First-principles data

Compound; Symmetry; Theory; Formation energy with respect to competing phases [meV/atom]
NaBO₂; P6₃/m, No. 176; r2SCAN; 66